{"compound": "zinc-blende GaAs", "space_group": "F-43m", "method": "GGA-PBE", "unit cell volume (8 atoms) [Å³]": 190.0, "volume per atom [Å³]": 23.75}